Simulation summary

Ga2PtMn (No. 123) was studied in WC (remark: not the ground state), where its volume of the unit cell equals 55.48 Å³, its number of atoms in the cell equals 4 and its volume per atom equals 13.87 Å³.

Al9Ni (No. 187) was studied in r²SCAN, where its volume of the unit cell equals 151.8 Å³ and its number of formula units Z equals 1.

marcasite-type FeSe2 (Pnnm) was studied in r²SCAN, where its volume of the unit cell equals 98.67 Å³ and its number of atoms in the cell equals 6.

Within PBEsol, Al3RhRu2 (No. 65) is found to have a volume of the unit cell of 157.7 Å³ and a number of formula units Z of 2.

Within r²SCAN, Sn2Pb4S3Se3 (No. 12) is found to have a volume of the unit cell of 656.3 Å³ and a number of formula units Z of 2.

EuCdPH (R-3m) was studied in r²SCAN, where its volume of the unit cell (hexagonal axes, 24 atoms) equals 487.9 Å³.

Within PBE+D3(BJ), rock-salt BaS (Fm-3m) is found to have a volume of the unit cell (8 atoms) of 258.6 Å³.

Fe2La3N3P2 (No. 139) was studied in PET-OMat-S (machine-learned potential), where its volume of the unit cell equals 308.1 Å³ and its number of formula units Z equals 2.

Within PET-OMAD-S (machine-learned potential), Sr2TeSe (P4/mmm) is found to have a volume of the unit cell of 132.3 Å³, a number of formula units Z of 1 and a volume per atom of 33.08 Å³.

Within r²SCAN, Cu2SiO5 (No. 2) is found to have a volume of the unit cell of 809.0 Å³ and a number of atoms in the cell of 64.

Li2Mg2Sr3As4 (No. 164) was studied in BEEF-vdW, where its volume of the unit cell equals 274.1 Å³ and its number of atoms in the cell equals 11.

Within r²SCAN, Mg3InN (Pm-3m) is found to have a volume of the unit cell of 82.85 Å³ and a number of formula units Z of 1.